DFT results

Formula; Space group; Method; Remark; Result
NbTi2N3; Immm, no. 71; PBEsol; -; "unit-cell volume 116.6 Å³; number of atoms in the cell 12"
Mn4VTa3; P4/mmm, no. 123; r2SCAN; -; volume of the unit cell (Z = 1) 112.8 Å³
AgYTe2; R3m; r²SCAN+D3; -; "cell volume V (hexagonal axes) 379.9 Å³; number of formula units Z 3; volume per atom 31.66 Å³"
hexagonal C40 TiSi2; -; r2SCAN; -; "unit cell volume 125.8 Å³; number of atoms in the cell 9; volume per atom 13.98 Å³"
LaRh2B2C; I4/mmm; HSE06; -; "volume of the unit cell 153.4 Å³; number of atoms in the cell 12"
NiAs-type TiS; -; LDA; -; "cell volume V 55.78 Å³; number of formula units Z 2"
CSi11; Pmm2, no. 25; r2SCAN; -; volume of the conventional unit cell (12 atoms) 218.6 Å³
CoHo3I3; P2_1/m, no. 11; r2SCAN; -; "unit cell volume 433.7 Å³; number of formula units Z 2; volume per atom 30.98 Å³"
B20 RuSi; -; PET-OMat-S+D3(BJ) (machine-learned potential); -; "unit cell volume 102.5 Å³; number of atoms in the cell 8"
Ba4H4At3Cl; I4mm; SCAN+rVV10; -; "unit cell volume 694.3 Å³; number of formula units Z 2"
Ge2SnS2Te; P3m1; r2SCAN; -; "volume of the unit cell 150.3 Å³; number of formula units Z 1"
AlIn3N3As; Pm, no. 6; HISS+SOC; -; "volume of the conventional unit cell 138.9 Å³; number of formula units Z 1"
shandite-type Sn2Co3S2; -; PBE+D3; -; "unit cell volume (hexagonal axes) 317.9 Å³; number of formula units Z 3; volume per atom 15.14 Å³"
In4AlP2Sb3; Imm2; r2SCAN; -; "cell volume 598.2 Å³; number of atoms in the cell 20"
Cu4CoPt2; C2/m, no. 12; EAM (force field); -; "conventional cell volume (Z = 2) 172.0 Å³; volume per atom 12.29 Å³"
Ir4Pd4Ge3Si5; Pm; PET-OMat-S (machine-learned potential); -; unit cell volume (16 atoms) 245.8 Å³
TaTe4; P4/mcc, no. 124; r2SCAN; -; "volume of the conventional unit cell 302.6 Å³; number of formula units Z 2"
4H-Au; -; EAM (force field); -; conventional cell volume (4 atoms) 68.03 Å³
wurtzite CdTe; P63mc; PET-OMat-S (machine-learned potential); -; "unit cell volume 145.5 Å³; number of formula units Z 2"
S; P3_221, no. 154; PET-MAD-S 1.6 (machine-learned potential); doubtful: it relaxed to a cell whose proportions differ from the given one's by over 8%; unit-cell volume (3 atoms) 83.03 Å³
Ag2Pt4Sr7Sb6Cl2; R-3m, no. 166; r²SCAN+rVV10; -; conventional cell volume (hexagonal axes, 63 atoms) 1710 Å³
Al2NP; P3m1; PBEsol; -; "volume of the conventional unit cell 59.75 Å³; number of formula units Z 1"
CaSnTe2; P1; PBEsol; -; volume of the conventional unit cell (4 atoms) 125.2 Å³
Zn2MoO7Se; P2_1, no. 4; HSE06; -; volume of the unit cell (Z = 2) 317.2 Å³
Au4Pt2Ti12C9; C2/m, no. 12; r2SCAN; -; "unit cell volume (Z = 2) 676.1 Å³; volume per atom 12.52 Å³"
Bi3AlBa3; Cmce, no. 64; r²SCAN+rVV10; -; "unit-cell volume 2261 Å³; number of formula units Z 8"
In4AsP3S8Se8; C2, no. 5; r2SCAN; -; "volume of the conventional unit cell 1308 Å³; number of formula units Z 2"
zinc-blende GaP; F-43m, no. 216; r²SCAN0; -; "volume of the conventional unit cell 160.6 Å³; number of formula units Z 4"
PdSe2; Pa-3, no. 205; PBEsol; -; "unit cell volume (Z = 4) 232.7 Å³; volume per atom 19.39 Å³"
Co6LuGe6; P6/mmm, no. 191; PET-OMat-S (machine-learned potential); -; unit cell volume (13 atoms) 174.6 Å³
MoSi5Sn6; P3m1; HISS; -; "conventional cell volume 329.0 Å³; number of atoms in the cell 12"
Ga3Rh4Y; R-3m, no. 166; r2SCAN; -; "unit cell volume (hexagonal axes) 362.2 Å³; number of formula units Z 3"